## Sn2HfRuO6 (P4/mmm)
RPBE results
unit cell volume: 135.9 Å³
number of atoms in the cell: 10

## thallium strontium copper chloride (TlSrCuCl4) (P21/m)
r2SCAN+rVV10 results
cell volume V (14 atoms): 360.2 Å³

## Cd3Zn3S2TeSe3 (Pm)
DFT-r2SCAN results
cell volume V (12 atoms): 305.3 Å³

## intermetallic TaRu2Cd (Fm-3m)
r2SCAN+rVV10 results
unit cell volume (Z = 4): 249.4 Å³

## vanadium tungsten molybdenum silicide (VWMo2Si8) (Pmmm)
HSEsol results
unit-cell volume: 154.5 Å³
number of atoms in the cell: 12

## Ba2NI (P63/mmc)
r2SCAN+rVV10 results
unit-cell volume (8 atoms): 244.9 Å³

## Pb6Se4S (C2)
DFT-HSE06 results
unit cell volume (Z = 2): 660.8 Å³
volume per atom: 30.04 Å³

## hexagonal BiPO4 (P3121)
DFT-r2SCAN results
unit-cell volume: 274.7 Å³
number of atoms in the cell: 18

## kesterite Cu2ZnSiSe4
DFT-PBE results
unit-cell volume (Z = 2): 350.2 Å³
volume per atom: 21.89 Å³

## Na2Nb4O7(SeO3)4 (P-1)
r2SCAN+rVV10 results
unit cell volume (29 atoms): 410.4 Å³
volume per atom: 14.15 Å³

## cerium protactinium telluride (CePaTe4) (Imm2)
r2SCAN+rVV10 results
cell volume V: 376.4 Å³
number of atoms in the cell: 12

## copper selenide (Cu5Se3) (P21/c)
r2SCAN+rVV10 results
cell volume V: 536.6 Å³
number of atoms in the cell: 32
volume per atom: 16.77 Å³

## HgMgS2 (P4/mmm)
PET-OMAD-S (machine-learned potential) results
cell volume V: 76.10 Å³
number of atoms in the cell: 4

## intermetallic BaLaZn4 (P6/mmm)
AM05 results
volume of the conventional unit cell: 143.8 Å³
number of atoms in the cell: 6
volume per atom: 23.97 Å³

## RbVBr3 (P63/mmc)
DFT-PBEsol results
remark: doubtful: the run may have ended in a false, metastable or unconverged electronic or spin state
volume of the conventional unit cell: 274.5 Å³
number of formula units Z: 2
volume per atom: 27.45 Å³

## yttrium indium gallium nitride (Y2In3GaN6) (Cm)
DFT-PBEsol results
cell volume V (24 atoms): 371.1 Å³
volume per atom: 15.46 Å³

## Li3NbS4 (P-43m)
AM05+U results
unit cell volume (Z = 1): 227.9 Å³
volume per atom: 28.48 Å³

## TaRuZn (Cmcm)
DFT-r2SCAN results
unit-cell volume (Z = 4): 185.4 Å³

## magnesium zinc antimonide (Mg2ZnSb6) (I4122)
r2SCAN+rVV10 results
cell volume (Z = 4): 1064 Å³
volume per atom: 29.55 Å³

## NiAl2(P2S6)S2 (C2/m)
r2SCAN+rVV10 results
volume of the unit cell (26 atoms): 516.9 Å³

## intermetallic MgZr3Rh4 (R-3m)
DFT-PBEsol results
conventional cell volume (hexagonal axes): 401.5 Å³
number of formula units Z: 3

## ε-Ti2N (P42/mnm)
PET-OMat-S (machine-learned potential) results
volume of the unit cell: 74.65 Å³
number of atoms in the cell: 6
volume per atom: 12.44 Å³

## Sr3PBr3 (Pm-3m)
DFT-r2SCAN results
cell volume V: 238.5 Å³
number of atoms in the cell: 7

## scandium manganese silicide (ScMn2Si2) (I4/mmm)
r2SCAN+rVV10 results
unit cell volume (Z = 2): 145.9 Å³
volume per atom: 14.59 Å³